DFT results

NbP [No. 109], CB electrons
functional: HSE06 + spin-orbit coupling
S at carrier concentration 1e+18 cm⁻³ and T = 600 K: -11 uV/K
S at carrier concentration 1e+19 cm⁻³ and T = 600 K: -15 uV/K
S at carrier concentration 1e+20 cm⁻³ and T = 600 K: -53 uV/K
S at carrier concentration 1e+21 cm⁻³ and T = 600 K: -78 uV/K

NASICON-type NaSn₂(PO₄)₃ [No. 148], holes
functional: r²SCAN + spin-orbit coupling
remark: The holes are so heavy that they may hop rather than move in bands, which the calculation assumes
S at carrier concentration 1e+18 cm⁻³ and T = 600 K: 815 uV/K
S at carrier concentration 1e+19 cm⁻³ and T = 600 K: 617 uV/K
S at carrier concentration 1e+20 cm⁻³ and T = 600 K: 418 uV/K
S at carrier concentration 1e+21 cm⁻³ and T = 600 K: 222 uV/K

ZnRh₂O₄ spinel, holes
functional: HSE06 + spin-orbit coupling
S at carrier concentration 1e+18 cm⁻³ and T = 600 K: 845 uV/K
S at carrier concentration 1e+19 cm⁻³ and T = 600 K: 647 uV/K
S at carrier concentration 1e+20 cm⁻³ and T = 600 K: 449 uV/K
S at carrier concentration 1e+21 cm⁻³ and T = 600 K: 254 uV/K

LaAgMo₂O₈ [No. 82], CB electrons
functional: HSE06 + spin-orbit coupling
S at carrier concentration 1e+18 cm⁻³ and T = 600 K: -695 uV/K
S at carrier concentration 1e+19 cm⁻³ and T = 600 K: -496 uV/K
S at carrier concentration 1e+20 cm⁻³ and T = 600 K: -299 uV/K
S at carrier concentration 1e+21 cm⁻³ and T = 600 K: -112 uV/K

cubic BAs [No. 216], CB electrons
functional: HSE06 + spin-orbit coupling
S at carrier concentration 1e+18 cm⁻³ and T = 600 K: -603 uV/K
S at carrier concentration 1e+19 cm⁻³ and T = 600 K: -406 uV/K
S at carrier concentration 1e+20 cm⁻³ and T = 600 K: -215 uV/K
S at carrier concentration 1e+21 cm⁻³ and T = 600 K: -76 uV/K

Ba3SrSb2O9 [P-1], electrons
functional: r²SCAN + spin-orbit coupling
S at carrier concentration 1e+18 cm⁻³ and T = 600 K: -480 uV/K
S at carrier concentration 1e+19 cm⁻³ and T = 600 K: -285 uV/K
S at carrier concentration 1e+20 cm⁻³ and T = 600 K: -114 uV/K

Mg3Nb2O8 [Cmce], electrons
functional: HSE06 + spin-orbit coupling
S at carrier concentration 1e+18 cm⁻³ and T = 600 K: -755 uV/K
S at carrier concentration 1e+19 cm⁻³ and T = 600 K: -557 uV/K
S at carrier concentration 1e+20 cm⁻³ and T = 600 K: -360 uV/K
S at carrier concentration 1e+21 cm⁻³ and T = 600 K: -172 uV/K

BaVO₂(AsO₄) [No. 14], CB electrons
functional: r²SCAN + spin-orbit coupling
remark: The electrons are so heavy that they may hop rather than move in bands, which the calculation assumes
S at carrier concentration 1e+18 cm⁻³ and T = 600 K: -770 uV/K
S at carrier concentration 1e+19 cm⁻³ and T = 600 K: -572 uV/K
S at carrier concentration 1e+20 cm⁻³ and T = 600 K: -373 uV/K
S at carrier concentration 1e+21 cm⁻³ and T = 600 K: -167 uV/K